{"compound": "Cl8CsPaRb2", "space_group": "P2/m, #10", "method": "r2SCAN+rVV10", "atomic volume [Å³/atom]": 35.0}
{"compound": "C12H16CdN2S8", "space_group": "C2/m, #12", "system": "-1.6% biaxial strain in the (010) plane", "method": "rVV10", "atomic volume [Å³/atom]": 13.6}
{"compound": "AgKLiPS4", "space_group": "I-4, #82", "method": "r2SCAN meta-GGA", "basal-plane hole effective mass [m_0]": 1.1, "effective mass of holes in the c direction [m_0]": 0.93}
{"compound": "CuMnNiO4", "space_group": "P4_122, #91", "method": "r2SCAN+U", "incompressibility [GPa]": 183}